Calculated properties

[r²SCAN] Sb2O2(Se2O5)(SeO3)2 [#7]: mean Bader charge (Sb) = 3.17 e, mean Bader charge (Se) = 2.17 e, mean Bader charge (O) = -1.15 e
[r²SCAN] YbGa [#221]: mean Bader charge (Yb) = 1.25 e, mean Bader charge (Ga) = -1.25 e
[r²SCAN] Sc5ZnSn3 [#193]: mean Bader charge (Sc) = 1.40 e, mean Bader charge (Zn) = -0.98 e, mean Bader charge (Sn) = -2.01 e
[r2SCAN+U] MgMn3CrO8 [#12]: mean Bader charge (Mg) = 1.78 e, mean Bader charge (Mn) = 1.91 e, mean Bader charge (Cr) = 1.89 e, mean Bader charge (O) = -1.17 e